{"formula": "C19H12O2S2", "sg": "C2/c", "xc": "HSE06", "calculated minimum direct energy gap [eV]": 3.44, "bandgap calculated with spin–orbit coupling (SOC) [eV]": 3.40}
{"formula": "Bi1 Cu2 Ga1 Se4", "sg": "I-42m", "xc": "HSE06", "calculated minimum direct energy gap [eV]": 1.58, "bandgap calculated with spin–orbit coupling (SOC) [eV]": 0.44, "calculated lowest direct bandgap including spin-orbit interaction [eV]": 1.06}
{"formula": "Ca6As2PBr3", "sg": "C2/m", "xc": "HSE06", "calculated minimum direct energy gap [eV]": 2.39, "bandgap calculated with spin–orbit coupling (SOC) [eV]": 2.12}
{"formula": "SrSn2Se4", "sg": "Fdd2", "case": "on the r2SCAN+rVV10 structure", "xc": "G0W0 from r2SCAN, plus r2SCAN's shift by spin-orbit coupling", "remark": "it relaxed far from the starting structure", "calculated minimum direct energy gap [eV]": 2.24}